Calculated properties

diaspore (AlO(OH)) [Pnma] / SCAN / cell volume V (16 atoms): 116.8 Å³
WSe3 (tungsten triselenide) [P6/mmm] / PET-OMAD-S (machine-learned potential) / cell volume V: 377.4 Å³ / number of formula units Z: 3
KBaGe6 [P-6m2] / r²SCAN+rVV10 / cell volume V: 203.8 Å³ / number of atoms in the cell: 8 / volume per atom: 25.48 Å³
KV(CO3)2 [P-1] / r²SCAN+U / cell volume V: 122.0 Å³ / number of atoms in the cell: 10 / volume per atom: 12.20 Å³
ordered GaTe0.25Se0.75 [Pm] / r²SCAN+D3(BJ) / cell volume V: 208.6 Å³ / number of atoms in the cell: 8 / volume per atom: 26.07 Å³
Zn3SSe2 [Cc] / Stillinger-Weber (force field) / cell volume V (24 atoms): 524.9 Å³ / volume per atom: 21.87 Å³
Y2Rh2Zn [C2/c] / r2SCAN / cell volume V (Z = 4): 397.5 Å³
InGaSSe2 [Cc] / AM05 / cell volume V (Z = 4): 529.7 Å³ / volume per atom: 26.49 Å³
rock-salt LaP [Fm-3m] / r2SCAN / cell volume V (8 atoms): 223.8 Å³
CaZn5S4Te2 [P3m1] / PBEsol / cell volume V (12 atoms): 280.3 Å³
ZrNiCuAl [P-3m1] / r²SCAN-L / cell volume V (Z = 2): 119.9 Å³
SrHgO2 [R-3m] / PBEsol / cell volume V (hexagonal axes, Z = 3): 238.6 Å³
Co3CuAl4 [P4/mmm] / r2SCAN / cell volume V (Z = 1): 93.20 Å³ / volume per atom: 11.65 Å³
PoTe [P3_221] / r²SCAN+rVV10 / cell volume V (Z = 3): 214.6 Å³
K2AlInSb2 [Cm] / TPSSh / cell volume V: 420.6 Å³ / number of formula units Z: 2
BaTaAsO5 [Pnma] / r2SCAN / cell volume V (Z = 4): 502.1 Å³